crystal  symmetry  system  functional  thermopower at 300 K for a doping level of 1e+18 cm⁻³ [μV K⁻¹]  thermopower at 300 K for a doping level of 1e+19 cm⁻³ [μV K⁻¹]  thermopower at 300 K for a doping level of 1e+20 cm⁻³ [μV K⁻¹]  thermopower at 300 K for a doping level of 1e+21 cm⁻³ [μV K⁻¹]
La3BiO7  Cmcm, orthorhombic  free holes  r2SCAN + spin-orbit coupling  637  439  246  92